Calculated properties

Crystal & Space group & Method & Remark & Total spin moment per formula unit [μB] \\
\hline
orthorhombic dicalcium silicide & No. 62 & r2SCAN+rVV10 & - & 0.00 \\
tetragonal Ac$_2$MgSiN$_4$ & No. 82 & r2SCAN+rVV10 & - & 0.00 \\
tetragonal Fe$_3$GaTl$_2$ & No. 123 & HSE06 hybrid DFT & doubtful; another spin order may be lower & 8.23 \\
monoclinic Mg$_9$V$_{16}$O$_{25}$ & No. 12 & r2SCAN+U & - & 0.00 \\